DFT results

## Sc₃Ru₂Zn [P3̄m1, No. 164]
r2SCAN results
second-order elastic constant C11: 197 GPa
second-order elastic constant C12: 94.2 GPa
second-order elastic constant C13: 88.6 GPa
second-order elastic constant C33: 208 GPa
second-order elastic constant C44: 48.6 GPa
second-order elastic constant C14: -7.1 GPa